Computed values

Crystal; Space group; Functional; Mean Bader charge (Ru) [e]; Mean Bader charge (Rh) [e]; Mean Bader charge (Pd) [e]
Ru2Rh4Pd; R-3m, No. 166; r²SCAN; 0.16; -0.06; -0.08